r2SCAN+SOC run on Nb₂W₃Al (R3̄m), constrained to the Nb₂V₃Al lattice finished: average DOS within approximately ±0.2 eV of the Fermi level = 0.384 states/eV per atom
rVV10 run on Ni₃GaTe₂, two-dimensional crystal, two monolayers stacked with a 180° twist, tellurium above gallium finished: average DOS within approximately ±0.2 eV of the Fermi level = 0.690 states/eV per atom, adhesion energy between the two layers = 0.540 J/m2
r2SCAN run on YMnPdP₂ (I4̄m2), constrained to the YMnNiP₂ lattice finished: average DOS within approximately ±0.2 eV of the Fermi level = 0.466 states/eV per atom
MGGAC run on ScFe₄As₂ (P4₂/mnm), (1 0 0) facet, 3.5-Å-thick slab finished: average DOS within approximately ±0.2 eV of the Fermi level = 0.585 states/eV per atom, spin polarisation in the vicinity of the Fermi level = -17.14 %, maximum local spin moment = 2.862 Bohr magnetons
rSCAN run on LaB6 (Pm-3m), on the lattice of CaB6 finished: average DOS within approximately ±0.2 eV of the Fermi level = 0.121 states/eV per atom
PBEsol run on vanadium sesquisulfide (V₂S₃) (R3̄c), (101̄1) facet, 4.6-Å-thick slab finished: average DOS within approximately ±0.2 eV of the Fermi level = 0.499 states/eV per atom, spin polarisation in the vicinity of the Fermi level = -29.17 %, maximum local spin moment = 0.915 Bohr magnetons
WC run on TiW2Mo2C5 (P3m1) finished: average DOS within approximately ±0.2 eV of the Fermi level = 0.377 states/eV per atom, spin polarisation in the vicinity of the Fermi level = 13.28 %, maximum local spin moment = 0.387 Bohr magnetons
optB88-vdW run on Rh₂Al₃ (I4/mmm) finished: average DOS within approximately ±0.2 eV of the Fermi level = 0.550 states/eV per atom
HISS run on HfAuCuIn (F4̄3m) finished: average DOS within approximately ±0.2 eV of the Fermi level = 0.271 states/eV per atom, mean Fermi speed = 8.817 10⁵ m/s
LAK run on Co₂IrSi₃ (P4/mmm) finished: average DOS within approximately ±0.2 eV of the Fermi level = 0.612 states/eV per atom
LDA run on MgY₂ (Cmcm), (0 0 1) facet, 13.5-Å-thick slab finished: average DOS within approximately ±0.2 eV of the Fermi level = 1.402 states/eV per atom
LDA (VWN) run on Nb₃Te₂ (I4/mmm), ε_biax = -1% in the (001) plane finished: average DOS within approximately ±0.2 eV of the Fermi level = 0.483 states/eV per atom
BEEF-vdW run on ScAuIn₅ (P4/mmm) finished: average DOS within approximately ±0.2 eV of the Fermi level = 0.536 states/eV per atom
rev-vdW-DF2 run on Sn5Ge2Si3 (R3m), at 1 GPa finished: average DOS within approximately ±0.2 eV of the Fermi level = 0.174 states/eV per atom
r2SCAN+SOC run on Ir3Au (Cmmm), on the lattice of Pt3Au finished: average DOS within approximately ±0.2 eV of the Fermi level = 1.449 states/eV per atom
r2SCAN+rVV10 run on LaRuBN (P4/nmm) finished: average DOS within approximately ±0.2 eV of the Fermi level = 0.415 states/eV per atom
r2SCAN+D3(BJ) run on Sb5Se4 (I4/m) finished: average DOS within approximately ±0.2 eV of the Fermi level = 0.322 states/eV per atom
N12 run on WNi₈ (I4/mmm), uniaxial [100] strain of +2.4% finished: average DOS within approximately ±0.2 eV of the Fermi level = 1.130 states/eV per atom, strain energy = 4.374 meV atom⁻¹, uniaxial stress (+ tensile, − compressive) = 5.103 GPa
PBEsol run on Pd₄Cu (I4/m) finished: average DOS within approximately ±0.2 eV of the Fermi level = 1.636 states/eV per atom